Computed values

Q: What does r²SCAN give for tetragonal scheelite BiVO<sub>4</sub> in I4<sub>1</sub>/a?
A: The volume of the conventional unit cell (24 atoms) is 304.8 Å³ and the volume per atom is 12.70 Å³.

Task: estimate the r²SCAN result for Cu<sub>5</sub>NiAl<sub>6</sub>Se<sub>12</sub> in Pmm2.
Answer: volume of the unit cell (Z = 2) 1031 Å³

Q: What does HSE06 give for α-Ga2O3 in R-3c?
A: The unit cell volume (hexagonal axes) is 288.8 Å³ and the number of atoms in the cell is 30.

Q: What does r²SCAN give for BaScF in I4/mmm?
A: The volume of the unit cell (12 atoms) is 368.5 Å³.

Q: What does PBE+D3(BJ) give for TaWMo2Se8 in Cm?
A: The unit cell volume (Z = 2) is 482.1 Å³ and the volume per atom is 20.09 Å³.

Task: estimate the WC result for B2 RhFe.
Answer: conventional cell volume (Z = 1) 26.28 Å³

Q: What does r²SCAN give for RhIr7 in Fm-3m?
A: The unit-cell volume (32 atoms) is 452.4 Å³ and the volume per atom is 14.14 Å³.

Task: estimate the r²SCAN result for Zn2MnSrBaAs2O2 in I4mm, tetragonal.
Answer: conventional cell volume (18 atoms) 334.1 Å³